According to HSE06 hybrid DFT, PbSi3 (space group P-6m2) (remark: without LO-TO splitting) has a highest Γ-point phonon frequency of 467 cm-1.
At the GGA-PBEsol level, AuCu2In (space group P4/mmm) (remark: without LO-TO splitting) shows a highest Γ-point phonon frequency of 192 cm-1.
At the GGA-PBEsol level, Al6N5P (space group P31m) (+2.4% biaxial strain in the (0001) plane) (remark: without LO-TO splitting) shows a highest Γ-point phonon frequency of 682 cm-1.
At the r²SCAN+rVV10 level, GeSeS (space group Pmm2) (remark: without LO-TO splitting) shows a highest Γ-point phonon frequency of 416 cm-1.
According to PET-OMat-S (machine-learned potential), Fe2GaGe (space group Fm-3m) (remark: without LO-TO splitting) has a highest Γ-point phonon frequency of 233 cm-1.
At the r2SCAN meta-GGA level, A15 vanadium-gallium (space group Pm-3n) (under biaxial strain of +3% in the (001) plane) (remark: without LO-TO splitting) shows a highest Γ-point phonon frequency of 268 cm-1.
At the r²SCAN+U level, BaNd2Mn2O7 (space group I4/mmm) (remark: has imaginary modes; without LO-TO splitting) shows a highest Γ-point phonon frequency of 599 cm-1.
At the PET-OMat-S+D3(BJ) (machine-learned potential) level, BaTa2O6 (barium metatantalate) (space group Pbam) (remark: without LO-TO splitting) shows a highest Γ-point phonon frequency of 826 cm-1.
At the r²SCAN+rVV10 level, K2Na(CO3)(HCO3)·2H2O (space group Pnma) (remark: without LO-TO splitting) shows a highest Γ-point phonon frequency of 3492 cm-1.
At the MACE-MPA-0 (machine-learned potential) level, RhGeO4 (space group Cmmm) ([010] axis strained uniaxially by +1%) (remark: without LO-TO splitting) shows a highest Γ-point phonon frequency of 663 cm-1.
At the r2SCAN meta-GGA level, ilmenite-type silver antimonate (remark: without LO-TO splitting) shows a highest Γ-point phonon frequency of 647 cm-1.
At the r²SCAN+rVV10 level, ZnIr2Te4 (space group Fd-3m) (remark: without LO-TO splitting) shows a highest Γ-point phonon frequency of 209 cm-1.
At the GGA-PBEsol level, Eu2H3I (space group P-3m1) (remark: without LO-TO splitting) shows a highest Γ-point phonon frequency of 999 cm-1.
According to HSE06 hybrid DFT, MgZr3N (space group Pmmm) ([100] axis strained uniaxially by -2.4%) (remark: without LO-TO splitting) has a highest Γ-point phonon frequency of 617 cm-1.
At the r²SCAN+D3(BJ) level, Zr2PtS6 (space group P-3m1) ([1-100] axis strained uniaxially by +2%) (remark: without LO-TO splitting) shows a highest Γ-point phonon frequency of 357 cm-1.
At the GGA-PBEsol level, ordered InP0.75Sb0.25 (space group R3m) (at the lattice parameters of In4As3Sb) (remark: without LO-TO splitting) shows a highest Γ-point phonon frequency of 286 cm-1.
At the r2SCAN meta-GGA level, Li5PSe (space group P4/mmm) (remark: without LO-TO splitting) shows a highest Γ-point phonon frequency of 464 cm-1.
According to MACE-MPA-0 (machine-learned potential), K2SeSO5 (space group P1) (remark: without LO-TO splitting) has a highest Γ-point phonon frequency of 1034 cm-1.
At the GGA-PBEsol level, HgInBr (space group F-43m) (remark: without LO-TO splitting) shows a highest Γ-point phonon frequency of 73 cm-1.
According to r²SCAN+U, Sr2SnVO6 (space group P21/c) (remark: without LO-TO splitting) has a highest Γ-point phonon frequency of 797 cm-1.
According to r²SCAN+U, CoMn2TiO6 (space group R3) (remark: without LO-TO splitting) has a highest Γ-point phonon frequency of 668 cm-1.
According to r2SCAN meta-GGA, CuNb2Sb3 (space group P-4m2) (remark: without LO-TO splitting) has a highest Γ-point phonon frequency of 223 cm-1.
According to BLYP, NbAu2 (space group I4/mmm) (remark: without LO-TO splitting) has a highest Γ-point phonon frequency of 155 cm-1.
At the GGA-PBEsol level, Mg2CdNi3Zn2 (space group Immm) (remark: without LO-TO splitting) shows a highest Γ-point phonon frequency of 314 cm-1.
At the vdW-DF-cx level, laitakarite (Bi4Se3) ([1-100] axis strained uniaxially by -4.5%) (remark: without LO-TO splitting) shows a highest Γ-point phonon frequency of 167 cm-1.
According to PET-OMat-S (machine-learned potential), MnAu3 (space group I4/mmm) (remark: without LO-TO splitting) has a highest Γ-point phonon frequency of 156 cm-1.
At the r2SCAN meta-GGA level, CaAl2Sb2O7 (space group R32) (remark: without LO-TO splitting) shows a highest Γ-point phonon frequency of 965 cm-1.
At the r²SCAN+D3(BJ) level, Ca2IrNi (space group R3m) (at the lattice parameters of Sr2IrNi) (remark: without LO-TO splitting) shows a highest Γ-point phonon frequency of 245 cm-1.
At the HISS level, Al3BN2P2 (space group P3m1) (remark: without LO-TO splitting) shows a highest Γ-point phonon frequency of 939 cm-1.
At the GGA-PBEsol level, ZrRuFeSn (space group F-43m) ([110] axis strained uniaxially by +1.6%) (remark: without LO-TO splitting) shows a highest Γ-point phonon frequency of 225 cm-1.
At the GGA-PBEsol level, LaZrZnCd (space group I4/mmm) (remark: without LO-TO splitting) shows a highest Γ-point phonon frequency of 189 cm-1.
At the PET-MAD-S 1.6 (machine-learned potential) level, Cd3BeSSe3 (space group P3m1) (remark: without LO-TO splitting) shows a highest Γ-point phonon frequency of 544 cm-1.